* orthorhombic Ta-Ni compound Ta2Ni5 (Ibam): r2SCAN meta-GGA tantalum electric field gradient (Vzz) -16.5 ×10²¹ V/m², asymmetry parameter of the electric field gradient at Ta 0.34, modulus of the tantalum nuclear quadrupole coupling e²Qq/h 1265 MHz, highest nuclear quadrupole resonance frequency of tantalum 268 MHz
* monoclinic potassium hafnium fluoride K2HfF6 (C2/c): r2SCAN meta-GGA potassium electric field gradient (Vzz) -1.21 ×10²¹ V/m², asymmetry parameter of the electric field gradient at K 0.09, modulus of the potassium nuclear quadrupole coupling e²Qq/h 1.77 MHz, highest nuclear quadrupole resonance frequency of potassium 0.885 MHz, hafnium electric field gradient (Vzz) 23.6 ×10²¹ V/m², asymmetry parameter of the electric field gradient at Hf 0.92
* orthorhombic Y-Mg-Fe compound Y2Mg3Fe2 (Cmmm): r2SCAN meta-GGA yttrium electric field gradient (Vzz) 2.42 ×10²¹ V/m², asymmetry parameter of the electric field gradient at Y 0.90, iron electric field gradient (Vzz) 7.47 ×10²¹ V/m², asymmetry parameter of the electric field gradient at Fe 0.04
* C20H40CoN4O12 (P-1): r2SCAN+rVV10 cobalt electric field gradient (Vzz) -10.9 ×10²¹ V/m², asymmetry parameter of the electric field gradient at Co 0.72, modulus of the cobalt nuclear quadrupole coupling e²Qq/h 110 MHz, highest nuclear quadrupole resonance frequency of cobalt 22.4 MHz
* monoclinic La-Ni-Ga compound La2Ni2Ga (C2/c): r2SCAN meta-GGA lanthanum electric field gradient (Vzz) 10.7 ×10²¹ V/m², asymmetry parameter of the electric field gradient at La 0.64, modulus of the lanthanum nuclear quadrupole coupling e²Qq/h 53.5 MHz, highest nuclear quadrupole resonance frequency of lanthanum 11.0 MHz, nickel electric field gradient (Vzz) 7.56 ×10²¹ V/m², asymmetry parameter of the electric field gradient at Ni 0.10
* monoclinic La4Sb2AsS (P2/m): r2SCAN+rVV10 arsenic electric field gradient (Vzz) 1.17 ×10²¹ V/m², asymmetry parameter of the electric field gradient at As 0.92, modulus of the arsenic nuclear quadrupole coupling e²Qq/h 8.83 MHz, highest nuclear quadrupole resonance frequency of arsenic 5.00 MHz, sulfur electric field gradient (Vzz) 0.83 ×10²¹ V/m², asymmetry parameter of the electric field gradient at S 0.97
* monoclinic copper selenide Cu2Se (C2/m): r2SCAN+rVV10 selenium electric field gradient (Vzz) -6.84 ×10²¹ V/m², asymmetry parameter of the electric field gradient at Se 0.99
* Rb3BaMg2Cl9 (P-3m1): r2SCAN+rVV10 barium electric field gradient (Vzz) -11.6 ×10²¹ V/m², asymmetry parameter of the electric field gradient at Ba 0.00, modulus of the barium nuclear quadrupole coupling e²Qq/h 66.1 MHz, highest nuclear quadrupole resonance frequency of barium 33.0 MHz, magnesium electric field gradient (Vzz) 0.077 ×10²¹ V/m², asymmetry parameter of the electric field gradient at Mg 0.00
* tetragonal Sr-Ru-Ga compound Sr2Ru5Ga9 (I4/mmm): r2SCAN meta-GGA strontium electric field gradient (Vzz) 9.24 ×10²¹ V/m², asymmetry parameter of the electric field gradient at Sr 1, modulus of the strontium nuclear quadrupole coupling e²Qq/h 68.1 MHz, highest nuclear quadrupole resonance frequency of strontium 10.4 MHz
* monoclinic sodium scandium indium sulfide Na3Sc2InS6 (C2/m): r2SCAN meta-GGA scandium electric field gradient (Vzz) 0.23 ×10²¹ V/m², asymmetry parameter of the electric field gradient at Sc 0.10, modulus of the scandium nuclear quadrupole coupling e²Qq/h 1.22 MHz, highest nuclear quadrupole resonance frequency of scandium 0.261 MHz, indium electric field gradient (Vzz) 0.34 ×10²¹ V/m², asymmetry parameter of the electric field gradient at In 0.18
* Rb2PbCl4F2 (C2/m): r2SCAN+rVV10 rubidium electric field gradient (Vzz) -3.08 ×10²¹ V/m², asymmetry parameter of the electric field gradient at Rb 0.72, modulus of the rubidium nuclear quadrupole coupling e²Qq/h 9.95 MHz, highest nuclear quadrupole resonance frequency of rubidium 5.39 MHz, lead electric field gradient (Vzz) -3.58 ×10²¹ V/m², asymmetry parameter of the electric field gradient at Pb 0.45
* hexagonal scandium molybdenum antimonide Sc6MoSb2 (P-62m): r2SCAN meta-GGA molybdenum electric field gradient (Vzz) 11.2 ×10²¹ V/m², asymmetry parameter of the electric field gradient at Mo 0.00, modulus of the molybdenum nuclear quadrupole coupling e²Qq/h 5.96 MHz, highest nuclear quadrupole resonance frequency of molybdenum 1.79 MHz, antimony electric field gradient (Vzz) 0.04 ×10²¹ V/m², asymmetry parameter of the electric field gradient at Sb 0.00
* orthorhombic rhodium gallium germanide RhGaGe (Ima2): r2SCAN meta-GGA rhodium electric field gradient (Vzz) -3.66 ×10²¹ V/m², asymmetry parameter of the electric field gradient at Rh 0.18, gallium electric field gradient (Vzz) -6.73 ×10²¹ V/m², asymmetry parameter of the electric field gradient at Ga 0.41, modulus of the gallium nuclear quadrupole coupling e²Qq/h 27.8 MHz, highest nuclear quadrupole resonance frequency of gallium 14.3 MHz
* orthorhombic Hf-Ti-Ir-In compound HfTi2Ir2In3 (Amm2): r2SCAN meta-GGA titanium electric field gradient (Vzz) 5.08 ×10²¹ V/m², asymmetry parameter of the electric field gradient at Ti 0.38
* monoclinic Ra3Y2Cu2PtO10 (C2/m): r2SCAN+U yttrium electric field gradient (Vzz) -6.60 ×10²¹ V/m², asymmetry parameter of the electric field gradient at Y 0.92, copper electric field gradient (Vzz) -8.89 ×10²¹ V/m², asymmetry parameter of the electric field gradient at Cu 0.25, modulus of the copper nuclear quadrupole coupling e²Qq/h 47.3 MHz, highest nuclear quadrupole resonance frequency of copper 23.9 MHz
* monoclinic Y2Co2SnSiC (Cm): r2SCAN meta-GGA tin electric field gradient (Vzz) 10.8 ×10²¹ V/m², asymmetry parameter of the electric field gradient at Sn 0.11, silicon electric field gradient (Vzz) 4.34 ×10²¹ V/m², asymmetry parameter of the electric field gradient at Si 0.19, carbon electric field gradient (Vzz) -3.01 ×10²¹ V/m², asymmetry parameter of the electric field gradient at C 0.41
* Ti3Ru2Rh (P4/mmm): r2SCAN meta-GGA ruthenium electric field gradient (Vzz) 0.22 ×10²¹ V/m², asymmetry parameter of the electric field gradient at Ru 0.00, modulus of the ruthenium nuclear quadrupole coupling e²Qq/h 2.41 MHz, highest nuclear quadrupole resonance frequency of ruthenium 0.723 MHz, rhodium electric field gradient (Vzz) -3.46 ×10²¹ V/m², asymmetry parameter of the electric field gradient at Rh 0.00
* cubic Ca-Rh compound Ca4Rh (Pm-3m): r2SCAN meta-GGA rhodium electric field gradient (Vzz) 0.00 ×10²¹ V/m²
* monoclinic scandium zirconium indium nitride Sc2Zr4In3N3 (C2/c): r2SCAN meta-GGA scandium electric field gradient (Vzz) 1.63 ×10²¹ V/m², asymmetry parameter of the electric field gradient at Sc 0.02, modulus of the scandium nuclear quadrupole coupling e²Qq/h 8.65 MHz, highest nuclear quadrupole resonance frequency of scandium 1.85 MHz
* orthorhombic rubidium samarium copper selenide RbSm2CuSe4 (Cmcm): r2SCAN+rVV10 rubidium electric field gradient (Vzz) -1.30 ×10²¹ V/m², asymmetry parameter of the electric field gradient at Rb 0.87, modulus of the rubidium nuclear quadrupole coupling e²Qq/h 4.21 MHz, highest nuclear quadrupole resonance frequency of rubidium 2.35 MHz, copper electric field gradient (Vzz) -2.40 ×10²¹ V/m², asymmetry parameter of the electric field gradient at Cu 0.95
* monoclinic Tl3DySb2S6 (C2/m): r2SCAN+rVV10 antimony electric field gradient (Vzz) -0.80 ×10²¹ V/m², asymmetry parameter of the electric field gradient at Sb 0.10, modulus of the antimony nuclear quadrupole coupling e²Qq/h 10.6 MHz, highest nuclear quadrupole resonance frequency of antimony 3.16 MHz
* monoclinic Hf-Au-Zn compound Hf2Au6Zn (C2/m): r2SCAN meta-GGA hafnium electric field gradient (Vzz) -7.20 ×10²¹ V/m², modulus of the hafnium nuclear quadrupole coupling e²Qq/h 587 MHz, highest nuclear quadrupole resonance frequency of hafnium 121 MHz, zinc electric field gradient (Vzz) 0.91 ×10²¹ V/m², asymmetry parameter of the electric field gradient at Zn 0.53
* tetragonal ordered TiIn0.2Ga0.8 (P4/mmm): r2SCAN meta-GGA indium electric field gradient (Vzz) -10.8 ×10²¹ V/m², asymmetry parameter of the electric field gradient at In 0.00, modulus of the indium nuclear quadrupole coupling e²Qq/h 202 MHz, highest nuclear quadrupole resonance frequency of indium 33.6 MHz
* orthorhombic Na2SrVO(PO4)2 (Pnma): r2SCAN+U sodium electric field gradient (Vzz) -1.18 ×10²¹ V/m², asymmetry parameter of the electric field gradient at Na 0.59, modulus of the sodium nuclear quadrupole coupling e²Qq/h 2.97 MHz, highest nuclear quadrupole resonance frequency of sodium 1.57 MHz, strontium electric field gradient (Vzz) -6.86 ×10²¹ V/m², asymmetry parameter of the electric field gradient at Sr 0.46